Compound & Space group & Case & Theory & Remark & Result \\
\hline
largely disordered AlCu–Al$_{2}$O$_{3}$ interface, with 2 interfacial O atoms per nm² & - & - & r²SCAN & a learned potential made the glass & work function of the parted electrode 4.814 eV; unrelaxed work of separation 3.045 J/m² \\
orthorhombic Eu1 La1 Pt2 & Amm2, orthorhombic & - & r²SCAN & - & field gradient Vzz (La) 1.92 ×10²¹ V/m²; field gradient's asymmetry (La) 0.51; quadrupole coupling size (La) 9.55 MHz; highest NQR line (La) 1.99 MHz \\
monoclinic P2 Sr1 & P2$_{1}$/c, monoclinic & substitutional C on the P site, Wyckoff position 4e at (0.16, 0.69, 0.33) & r²SCAN with HSE06 band edges & - & unpaired electrons (charge +1) 0.00; unpaired electrons (charge 0) 1; unpaired electrons (charge -1) 0.00 \\
Fe2Al3Ga & C2 & +1% biaxial strain in the (001) plane & HSE06 & - & volume 12.6 Å³ per atom \\
4H-SiC & - & F–Cl complex (F$_{\mathrm{i}}$–Cl$_{\mathrm{C}}$) & HSE06 & - & net spin moment (charge +2) 0 μB; net spin moment (charge +1) 1 μB; net spin moment (charge 0) 0 μB; net spin moment (charge -1) 1 μB \\
tetragonal Ge2 Hf1 Sb2 Zr1 & P4mm, tetragonal & - & r²SCAN & - & interband ε2 (0.5 eV) 17; interband ε2 (0.75 eV) 14; interband ε2 (1 eV) 15; interband ε2 (1.25 eV) 15; interband ε2 (1.5 eV) 15; interband ε2 (2 eV) 21 \\
RhPdGe & Pnma & no spin & r²SCAN & - & density 10.83 g/cm³; cohesive energy 4.94 eV/atom; states at Fermi level 0.48 per eV per atom \\
cubic Cd1 S1 Se1 & P2$_{1}$3, cubic & temperature: 600, bands: hse06, carriers: holes, doping: 19 & AMSET without the carriers' screening of phonons (r²SCAN's bands fitted to HSE06's, with spin-orbit coupling) & - & Seebeck coefficient with 10¹⁹ holes per cm³ at 600 K by AMSET 438 μV/K; peak power factor with holes at 600 K by AMSET 18.4 μW/(cm K²); peak power factor with holes at 600 K by AMSET along the best axis 18.4 μW/(cm K²); ratio of the best axis's peak power factor with holes at 600 K by AMSET to the worst axis's at that doping 1.0; peak figure of merit with holes at 600 K for an assumed lattice 0.69 \\
tetragonal Cl4 Pb1 & I$\bar{4}$2m, tetragonal & at 4.5 GPa & HSE06+D3 & - & lattice constant a 4.961 Å; lattice constant c 10.23 Å; density 4.602 g/cm³; mean distance to the nearest neighbour 2.359 Å; shortest distance from Cl to its first shell of neighbours 2.359 Å; longest distance from Cl to its first shell of neighbours 2.359 Å \\
hexagonal Se1 Zn1 & P6$_{3}$/mmc, hexagonal & - & rev-vdW-DF2 & - & density of states within about 0.2 eV of the Fermi level 0.182 states/eV per atom; mean Fermi velocity 3.450 10⁵ m/s; energy relative to the zinc blende structure 276.4 meV/atom \\
tetragonal Ni2 Pd1 Y4 & I$\bar{4}$2d, tetragonal & - & r²SCAN & - & plasma frequency 1.79 eV; rms Fermi velocity 2.29 ×10⁵ m/s; resistivity times mean free path 39.4 ×10⁻¹⁶ Ω m²; lowest plasma frequency 1.70 eV; highest plasma frequency 1.94 eV; resistivity times mean free path along best axis 38.6 ×10⁻¹⁶ Ω m² \\
monoclinic I3 Na1 Zn1 & C2/m, monoclinic & - & evGW0@r²SCAN & - & calculated band gap 4.42 eV \\